Calculated properties

compound; symmetry; theory; calculated density [g/cm^3]; energy relative to competing phases [meV per atom]
CsYO2; I-42d; DFT (r2SCAN); 4.45; 69